Computed values

Formula; Symmetry; System; Theory; Result
Bi2MnTe4; -; 2D form; PBE+rVV10L+U; valence band maximum below the vacuum level 4.89 eV
cubic ISbSr2; Fd-3m; -; r²SCAN+rVV10; enthalpy of formation -1.57 eV atom⁻¹